| Compound | Functional | Remark | Clamped-ion relative permittivity of the film in the thickness direction |
|---|---|---|---|
| t-HfO2(101) on a face-centered cubic Pt(111) substrate, which rearranged | r2SCAN+rVV10 | this method missed its lab check | 4.77 |
| t-ZrO2(100) (distorted by relaxation) on a cubic RuAl(110) substrate | r2SCAN+rVV10 | this method missed its lab check | 5.27 |
| hexagonal AlN(11-20) on a body-centered cubic Nb(100) substrate | r2SCAN+rVV10 | this method missed its lab check | 4.20 |
| P63mc BeO(10-10) on P4/mmm TiAl(001) | r2SCAN+rVV10 | this method missed its lab check | 2.95 |
| cubic CaF2(111) on a tetragonal Mo2N(101) substrate | r2SCAN+rVV10 | this method missed its lab check | 2.21 |